Compound, Symmetry, System, Functional, Remark, Result
monoclinic Al3InN4, "Cm, monoclinic", electrons as charge carriers, PBEsol on HSE06 bands, -, drift mobility at 300 K 790 cm²/(V s); weighted mobility at 300 K 110 cm²/(V s); diffusion coefficient at 300 K 20 cm²/s; momentum relaxation time at 300 K 120 fs; acoustic branches share of resistance to nearest 5 percent 30; conductivity mass at 300 K 0.27 m_e
tetragonal AlGaSb2, "P-4m2, tetragonal", hole transport, PBEsol on HSE06 bands with spin–orbit coupling, -, drift mobility at 300 K (a) 660 cm²/(V s); drift mobility at 300 K (c) 680 cm²/(V s)
cubic carbon, "Fd-3m, cubic", electrons as charge carriers, PBEsol on HSE06 bands, The power factor isn't converged with the carriers' mesh of wavevectors, drift mobility at 300 K 2700 cm²/(V s); weighted mobility at 300 K 5500 cm²/(V s); diffusion coefficient at 300 K 70 cm²/s; momentum relaxation time at 300 K 580 fs; acoustic branches share of resistance to nearest 5 percent 70; conductivity mass at 300 K 0.38 m_e